Calculated properties

cubic titanium nitride (100) covered by D0a Cu3Al(001) by r2SCAN+rVV10 → work of separation 1.69 J/m², shortest distance across 2.06 Å, contact potential 1.94 eV
I4/mcm Mo5Si3(100) on Fm-3m PbS(100) by r2SCAN+rVV10 (remark: this method failed a lab check: work of separation) → work of separation 1.95 J/m²
Pnma PtGe(001) on Pbam Ti9Se2(100) by r2SCAN+rVV10 → work of separation 3.79 J/m², shortest distance across 2.50 Å, contact potential 0.87 eV
tetragonal copper gallium sulfide (101) covered by gallium selenide (0001) [P63/mmc] by r2SCAN+rVV10 → work of separation 0.222 J/m², shortest distance across 3.26 Å, interface dipole -0.121 eV
trigonal Ho2O2Se(0001) covered by cubic potassium magnesium fluoride (100) by r2SCAN+rVV10 → work of separation 0.688 J/m², shortest distance across 2.10 Å, interface dipole -0.293 eV
NaCl-type potassium iodide (100) covered by cubic rubidium bromide (100) by r2SCAN+rVV10 → work of separation 0.326 J/m², shortest distance across 3.36 Å, interface dipole -0.653 eV
cubic LaPt2(110) covered by MAX-phase Ti2GaN(0001) by r2SCAN+rVV10 → work of separation 3.89 J/m², shortest distance across 2.40 Å, contact potential 1.49 eV
hexagonal niobium diboride (11-20) covered by face-centered cubic platinum(111), fit 4 by r2SCAN+rVV10 → work of separation 4.98 J/m², shortest distance across 2.08 Å, contact potential 1.08 eV
Pnma LaRhO3(001) on Pnma SrZrO3(001) by r2SCAN+rVV10 → work of separation 3.20 J/m², shortest distance across 2.05 Å, interface dipole 0.10 eV
hexagonal boron nitride (0001) covered by cubic sodium fluoride (100), fit 2 by r2SCAN+rVV10 → work of separation 0.285 J/m², shortest distance across 2.98 Å, interface dipole -0.246 eV
nickel monoaluminide (110) on top of Sn-ended titanium tin carbide (0001) (211 MAX type) by r2SCAN+rVV10 → work of separation 2.00 J/m², work of adhesion (at most twice the metal's surface energy) 2.00 J/m², contact angle 89.9 degrees, spacing 2.43 Å
α-CaF2(111) covered by tetragonal tellurium dioxide (110) by r2SCAN+rVV10 → work of separation 0.35 J/m², shortest distance across 2.41 Å, interface dipole -0.70 eV
Fm-3m PaN(111) on P6/mmm TiB2(0001) by r2SCAN+rVV10 → work of separation 5.41 J/m², shortest distance across 2.42 Å, contact potential -2.98 eV
body-centered cubic tungsten(100) covered by tetragonal zirconium silicon selenide (001) by r2SCAN+rVV10 → work of separation 2.21 J/m², shortest distance across 2.45 Å, contact potential 0.516 eV
Sb(0001) on PdSi(011) (MnP structure) by r2SCAN+rVV10 → work of separation 0.95 J/m², contact angle 0 degrees, spacing 2.15 Å
β-TeO3(0001) covered by rhombohedral cadmium chloride (0001), fit 2 by r2SCAN+rVV10 → work of separation 0.210 J/m², shortest distance across 2.83 Å, interface dipole -0.375 eV
Fm-3m HfO2(111) on I41/amd TaBO4(100) by r2SCAN+rVV10 → work of separation 1.97 J/m², shortest distance across 1.94 Å, interface dipole -0.914 eV
Pm-3m LaCd(111) on I4/mmm Li2CN2(101) by r2SCAN+rVV10 (remark: this method failed a lab check: work of separation) → work of separation 0.73 J/m²
monoclinic Lu2WO6(101) covered by columbite-type calcium metaniobate (010) by r2SCAN+rVV10 → work of separation 2.47 J/m², shortest distance across 1.98 Å, interface dipole -0.385 eV
tetragonal lanthanum copper oxysulfide (102) covered by cubic iridium(100) by r2SCAN+rVV10 (remark: this method failed a lab check: work of separation) → work of separation 2.30 J/m²
corundum-type chromia(0001) covered by antifluorite sodium telluride (111) by r2SCAN+rVV10 → work of separation 1.15 J/m², shortest distance across 2.40 Å, interface dipole -1.13 eV
monoclinic zirconium tritelluride (001) covered by monoclinic Ta2Te3(20-1) by r2SCAN+rVV10 → work of separation 0.29 J/m², shortest distance across 3.57 Å, contact potential -0.24 eV
tetragonal lanthanum copper oxysulfide (001) covered by tetragonal lead tetrafluoride (001) by r2SCAN+rVV10 → work of separation 2.13 J/m², shortest distance across 1.83 Å
pyrochlore-type lanthanum zirconate (110) covered by cubic lanthanum dihydride (110) by r2SCAN+rVV10 (remark: this method failed a lab check: work of separation) → work of separation 1.40 J/m²
cubic zinc diselenide (110) covered by trigonal tin disulfide (0001) by r2SCAN+rVV10 → work of separation 0.251 J/m², shortest distance across 2.89 Å, interface dipole 0.0450 eV
tetragonal BST50(100) [perovskite (110)] covered by tetragonal diplatinum silicide (112) by r2SCAN+rVV10 (remark: this method failed a lab check: work of separation) → work of separation 1.07 J/m²
tetragonal AlInAs2(001) [zincblende (100)] covered by orthorhombic chromium monoboride (010) by r2SCAN+rVV10 (remark: this method failed a lab check: work of separation) → work of separation 2.21 J/m²
rhombohedral yttrium oxyfluoride (0001) covered by rhombohedral RbLuO2(0001) by r2SCAN+rVV10 → work of separation 0.193 J/m², shortest distance across 3.06 Å, interface dipole -0.271 eV
gold(111) on top of TiSi-ended pentatitanium trisilicide (10−11) (Mn5Si3 type) by r2SCAN+rVV10 (remark: this method failed its lab check) → work of separation 3.16 J/m², work of adhesion (at most twice the metal's surface energy) 2.45 J/m², contact angle 0 degrees
tetragonal calcium molybdate (101) covered by trigonal lithium hexafluorozirconate (10-10) by r2SCAN+rVV10 → work of separation 0.761 J/m², shortest distance across 1.94 Å, interface dipole -0.159 eV
trigonal lanthanum oxide (0001) covered by L12 trinickel silicide (110) by r2SCAN+rVV10 (remark: this method failed a lab check: work of separation) → work of separation 2.08 J/m²
cubic beryllium sulfide (110) covered by body-centered cubic niobium(110) by r2SCAN+rVV10 (remark: this method failed a lab check: work of separation) → work of separation 1.72 J/m²